Calculated properties

Within r²SCAN, Na₂ZrGeO₅ (P2₁/c) is found to have a mean Bader charge on sodium atoms of 0.88 e, a mean Bader charge on zirconium atoms of 2.70 e, a mean Bader charge on germanium atoms of 2.45 e and a mean Bader charge on oxygen atoms of -1.38 e.
LiCrGe₂O₆ (C2/c) was studied in r2SCAN+U, where its magnetic moment equals 0.30 μB/atom.